Computed values

Within G0W0 from r²SCAN, with spin-orbit coupling where it matters, at 300 K, ZrRuSe (F-43m, no. 216) is found to have a m*_DOS (electrons, G0W0) of 0.16 m_e.